Computed values

- MgCl$_2$(0001) on Ge$_4$As$_2$Te$_7$(0001): r2SCAN+rVV10 work of separation 0.183 J/m², shortest distance across 3.76 Å, interface dipole -0.0476 eV